Simulation summary

Task: estimate the r2SCAN+D4 result for trigonal SbTe<sub>2</sub> (#164).
Answer: layer exfoliation energy 20.6 meV Å⁻² and exfoliation energy without dispersion correction 6.5 meV Å⁻²

Q: What does r2SCAN give for hexagonal Hf<sub>3</sub>CdB<sub>4</sub> (hafnium cadmium boride) (#187)?
A: The E<sub>f</sub> is -0.80 eV atom⁻¹.